DFT results

Calculations on Mg2CdZn2S5 [Imm2] with r2SCAN+rVV10 yield a volume of the unit cell of 432.4 Å³ and a number of formula units Z of 2.
Calculations on UCr2Al20 [Fd-3m] with r2SCAN yield a volume of the unit cell (Z = 8) of 2937 Å³ and a volume per atom of 15.96 Å³.
With r2SCAN+rVV10, we obtain for BiPtI [P4/nmm] a volume of the unit cell of 169.6 Å³ and a number of atoms in the cell of 6.
Calculations on clinopyroxene magnesium metagermanate with r2SCAN yield a volume of the unit cell (Z = 8) of 434.8 Å³ and a volume per atom of 10.87 Å³.
Calculations on In32P31N [P-43m] with r2SCAN+rVV10 yield a volume of the unit cell (Z = 1) of 1607 Å³ and a volume per atom of 25.11 Å³.
Calculations on germanium carbide [R-3m] with SevenNet-0 (machine-learned potential) yield a volume of the unit cell (hexagonal axes) of 151.4 Å³, a number of formula units Z of 6 and a volume per atom of 12.61 Å³.
With Stillinger-Weber (force field), we obtain for Cd4Se3S [Amm2] a volume of the unit cell of 469.3 Å³ and a number of formula units Z of 2.
With r2SCAN+rVV10, we obtain for SnNbF6 [Immm] a volume of the unit cell of 459.5 Å³, a number of formula units Z of 4 and a volume per atom of 14.36 Å³.